Simulation summary

| compound | space group | theory | remark | result |
|---|---|---|---|---|
| In | I4/mmm | DFT-r2SCAN | - | unit cell volume (2 atoms) 52.72 Å³ |
| CdMn3Se2Te2 | R3m, No. 160 | PET-OMat-S (machine-learned potential) | not the ground state | unit cell volume (hexagonal axes, 24 atoms) 719.4 Å³ |